Computed values

* C12H11ClN2O8 (space group C2/c): r2SCAN+rVV10 electron mass 2° off the [10−1] direction 2.0 m_e, electron mass 13° off the [101] direction 4.4 m_e, electron effective mass along the b axis 5.7 m_e
* trigonal ZrMo2O6 (space group P-31m, trigonal): r2SCAN calculated Eg 0.0 eV
* Na2HgF4 (space group I41/amd): r2SCAN mn* parallel to the (001) plane 0.53 m_e, electron effective mass along c 0.70 m_e
* Cu5Sc5O13 (space group P1), (100) surface, ending in Cu over O: r2SCAN work function Φ 5.1 eV
* CoPd5HfGe4 (space group Amm2): PET-OMat-S (machine-learned potential) (remark: doubtful: the cell and its end members may not have kept one structure) E_mix (ref. Co6HfGe4 and Pd6HfGe4, both P-6m2) 10.08 meV/atom
* monoclinic C7H7NO6Zn (space group C2/c, monoclinic): r2SCAN+rVV10 calculated 1L band gap 3.99 eV, calculated monolayer direct band gap 3.99 eV
* monoclinic BeP2 (space group P21/c, monoclinic), under 5 GPa: PBEsol directional harmonic mean hole mass ⟨1/mh*⟩⁻¹ 0.393 m_e
* triclinic C16H28Cu4I4N4O2S2 (space group P-1, triclinic): r2SCAN+rVV10 C24 -3.6 GPa, C25 0.5 GPa, C26 1.2 GPa, C34 2.3 GPa, C35 1.1 GPa, C36 -2.4 GPa